crystal  symmetry  functional  remark  result
Ba2CN2F2  P-3m1, trigonal  r2SCAN meta-GGA  -  conventional cell volume 140.7 Å³; number of formula units Z 1
SrCaBi2O6  R3, rhombohedral  DFT (PBEsol)  -  unit cell volume (hexagonal axes) 453.9 Å³; number of atoms in the cell 30
SrAgIn  Imm2  r2SCAN meta-GGA  -  cell volume (12 atoms) 330.6 Å³
Lu3Cu3SeS5  P31m  PET-OMat-S (machine-learned potential)  -  unit cell volume (Z = 1) 241.0 Å³
Bi2AuO2I3  Cmme, orthorhombic  r²SCAN+rVV10  -  conventional cell volume 835.8 Å³; number of atoms in the cell 32
Ta2CuAl  I4/mmm, tetragonal  DFT (PBEsol)  -  conventional cell volume (8 atoms) 123.3 Å³; volume per atom 15.41 Å³
LaAu2Al3  C2/m, monoclinic  r2SCAN meta-GGA  -  unit-cell volume (Z = 6) 721.1 Å³
Co4NiSi5  P4/m, tetragonal  HISS  doubtful  unit cell volume (10 atoms) 103.6 Å³
Hg3Zn3SeS3Te2  Cm, monoclinic  Stillinger-Weber (force field)  -  volume of the conventional unit cell 616.0 Å³; number of formula units Z 2
Al3P2N  I-4m2, tetragonal  WC  -  unit-cell volume (12 atoms) 197.9 Å³
tetragonal CsAuI3 perovskite  I4/mmm, tetragonal  HSE06+D3  -  cell volume (20 atoms) 788.4 Å³; volume per atom 39.42 Å³
HfMoFe  Imma  r2SCAN meta-GGA  -  unit-cell volume (12 atoms) 194.5 Å³
NaTaO3  Fd-3m, cubic  r2SCAN meta-GGA  -  unit cell volume (80 atoms) 1130 Å³
layered LiFeO2  -  r2SCAN meta-GGA  -  conventional cell volume (hexagonal axes) 108.6 Å³; number of formula units Z 3; volume per atom 9.050 Å³
AlGe2Sb  I-42d, tetragonal  r2SCAN meta-GGA  -  cell volume (16 atoms) 422.8 Å³
InGaS2  P63mc, hexagonal  SevenNet-l3i5+D3(BJ) (machine-learned potential)  -  conventional cell volume 191.9 Å³; number of atoms in the cell 8; volume per atom 23.99 Å³
ScNbN2  R-3m  r2SCAN meta-GGA  -  unit cell volume (hexagonal axes) 130.7 Å³; number of formula units Z 3
Ti7W6O30  P3, trigonal  r2SCAN meta-GGA  -  volume of the unit cell 529.8 Å³; number of atoms in the cell 43; volume per atom 12.32 Å³
L12 PdPt3  -  DFT (PBE)  -  conventional cell volume 61.88 Å³; number of formula units Z 1
Cs4Mn2PdF12  I41/amd, tetragonal  r²SCAN+U  -  unit-cell volume 1409 Å³; number of atoms in the cell 76
CdZnO2  Pmc21  PBE+D3(BJ)  -  unit cell volume 113.6 Å³; number of formula units Z 2
PbVSbO6  P312  r2SCAN meta-GGA  -  volume of the unit cell 123.1 Å³; number of atoms in the cell 9; volume per atom 13.68 Å³
Ti3Mo2WGe2Si  Amm2, orthorhombic  DFT-LDA  -  volume of the conventional unit cell 267.2 Å³; number of atoms in the cell 18
Si  C2/m, monoclinic  DFT (PBEsol)  -  unit cell volume (12 atoms) 258.3 Å³